Simulation summary

BaAgSb(11-20) covered by CaMg2Sb2(0001) | r2SCAN+rVV10 with HSE06 band edges | valence band offset ΔE_v (positive if lower in BaAgSb): -0.60 eV | conduction band offset ΔE_c (positive if lower in BaAgSb): 0.22 eV
amorphous Ta52Ge26Ti22 oxide | r2SCAN+rVV10 (remark: a learned potential made the glass) | Cahill–Pohl κ_min at room temperature: 0.82 W/(m·K) | high-temperature minimum thermal conductivity (Cahill model): 0.88 W/(m·K) | longitudinal sound velocity: 4.18 km/s | transverse sound velocity: 2.40 km/s
Sr4AlNbO8 in P21/c, Li on Sr's site, site 4e at 0.21 0.22 0.55 | r2SCAN with HSE06 band edges (remark: further charges may be stable) | zero-phonon energy for electron capture at a centre of charge 0: 3.33 eV | relaxation energy E_rel (electron capture, initial charge 0): 1.20 eV | average phonon energy ⟨ħω⟩ for electron trapping at a defect of charge 0: 60 meV | HR factor S, lower limit (e⁻ capture, charge state 0): 20.1 | configuration-coordinate crossing-point barrier for electron capture by the 0 charge state: 0.95 eV | emission peak energy for radiative electron capture in charge state 0: 2.13 eV
Ga2Pd4MnCr in P4/mmm | DFT-r2SCAN | 450 nm reflectance: 50 % | 550 nm reflectance: 57 % | 633 nm reflectance: 56 % | 650 nm reflectance: 55 %
Pb4GaTaO8 in Cmmm, at 4 GPa | DFT-r2SCAN | reciprocal of the direction-averaged inverse hole effective mass: 0.523 m_e
Ag2BaGe2 (001) in I4/mmm, top layer a half-occupied layer of Ba, then Ge | DFT-r2SCAN | half the trace of the surface stress tensor (tensile positive): 0.5 N/m
MgBa2Se2F2 in P-4m2, same cell size and shape as Ba2CdSe2F2 | HSE12 | theoretical energy gap: 3.8 eV
Y2Zn in I4/mcm | optB86b-vdW (remark: doubtful: it includes the strain energy of another functional's geometry) | E_form: -0.2 eV/atom
InPtRhTi (001) in I-4m2, top layer TiIn, then RhPt | DFT-r2SCAN | E_vac − E_F: 4.1 eV
Mn6ZnGe6 in P6/mmm | DFT-r2SCAN | Drude plasma energy ħΩ_p: 4.05 eV | rms Fermi velocity ⟨v_F²⟩^(1/2): 5.44 ×10⁵ m/s | resistivity–mean free path product (ρλ): 18.5 ×10⁻¹⁶ Ω m² | ω_p,min: 3.36 eV | maximum plasma energy ħω_p: 5.16 eV | ρλ along the most favorable axis: 13.3 ×10⁻¹⁶ Ω m²
Hf3PbO8 in P2 | DFT-r2SCAN | per-atom electron population of the occupied Pb(6s) states: 0.9 | occupied Pb 6s band center relative to the valence band maximum: -6.76 eV | per-atom electron population of the occupied Pb(6p) states: 0.9 | occupied Pb 6p band center relative to the valence band maximum: -3.42 eV | per-atom electron population of the occupied Hf(5d) states: 1.6 | occupied Hf 5d band center relative to the valence band maximum: -2.84 eV
SnPt6Ti in P4/mmm | DFT-r2SCAN | rigidity modulus: 79.0 GPa | modulus of elasticity: 213 GPa | Poisson ratio: 0.35 | D_calc: 17.7 g/cm3 | bulk modulus B: 234 GPa | Ranganathan–Ostoja-Starzewski anisotropy index: 0.22
Pb4CdS2Te3 in Cm | DFT-HSE06 | theoretical energy gap: 0.9 eV
y-Y2Si2O7 (010), top layer a half-occupied layer of Y, then 2 O, from the bulk band edges | DFT-r2SCAN | surface ionization potential (IP): 5.4 eV
Ho2Si4CN6 in P2_1/c, vacancy on the silicon sublattice (V_{Si}), Wyck. 4e, frac. coords [0.18, 0.23, 0.66] | r2SCAN with HSE06 band edges (remark: further charges may be stable) | emission FWHM at room temperature for electron capture in charge state -2: 0.55 eV
Ga6N3PAs2 in P31m | PET-OMAD-S (machine-learned potential) (remark: without LO-TO splitting) | maximum zone-center phonon frequency (no LO-TO splitting): 558 cm-1
Ni0.75Mn0.25TiO3 in R-3, substitutionally disordered alloy | r2SCAN+U | mean nearest-neighbour Ni–O distance: 2.09 Å | mean nearest-neighbour Mn–O distance: 2.16 Å
ZrYO3 in C2 | DFT-r2SCAN | elastic modulus c11: 290 GPa | elastic modulus c12: 116 GPa | elastic modulus c13: 118 GPa | elastic modulus c22: 278 GPa | elastic modulus c23: 111 GPa | elastic modulus c33: 267 GPa
UO5Se in P2_1/m | r2SCAN+rVV10 | electron affinity E_EA of the free-standing monolayer: 5.01 eV | monolayer thickness excluding van der Waals radii: 3.20 Å | interlayer spacing in the crystal: 5.27 Å | distance of closest approach between atoms of different layers: 2.86 Å
hexagonal InGdO3 | DFT-r2SCAN | E_form: -2.8 eV/atom
SnIn2ZnAs4 in I-42m | r2SCAN + SOC (remark: The undoped crystal's own electrons and holes change the coefficient by 10 μV/K or more up to 10¹⁸ per cm³ at 300 K, up to 10¹⁹ at 600 K and up to 10¹⁹ at 900 K, and the second set's often at heavier doping and lower temperature too. Those values, of which some even have their sign reversed, hang on the gap, and on giving electrons and holes the same relaxation time. r2SCAN usually makes a gap too narrow. HSE06 gives these bands a gap of 0.49 eV) | undoped electrical conductivity over relaxation time along the a axis at room temperature: 0.066 ×10¹⁸ per Ω m s | undoped electrical conductivity over relaxation time along the a axis at 600 K: 0.50 ×10¹⁸ per Ω m s | undoped electrical conductivity over relaxation time along the a axis at 900 K: 1.2 ×10¹⁸ per Ω m s | undoped electrical conductivity over relaxation time along the c axis at room temperature: 0.058 ×10¹⁸ per Ω m s | undoped electrical conductivity over relaxation time along the c axis at 600 K: 0.44 ×10¹⁸ per Ω m s | undoped electrical conductivity over relaxation time along the c axis at 900 K: 1.1 ×10¹⁸ per Ω m s
RuSrF6 in P-1 | DFT-r2SCAN | total magnetic moment per atom: 0.0 μ_B/atom
MoP2 in Cmc2_1 | DFT-r2SCAN | total magnetic moment per atom: 0.0 μ_B/atom
Cu2YbLa3O8 in P4mm | r2SCAN+U | volume per atom: 14 Å³ per atom